First-principles data

amorphous Al2O3, La on Al's site, mean over sites, Fermi level at the valence band's top, against double hcp La and fcc Al
functional: r²SCAN
remark: the same calculation in HSE06 failed its lab check; a learned potential made the glass
E_f (q = +1): 0.67 eV
E_f (q = 0): 0.50 eV
E_f (q = -1): 5.12 eV

Ga2InYN4 (I-4, no. 82)
functional: r²SCAN
softest optical mode frequency at q = 0 (negative if unstable): 154.3 cm^-1
relative permittivity ε_r (electronic contribution, averaged over directions): 6.360
long-wavelength refractive index n_∞ averaged over polarisation directions: 2.522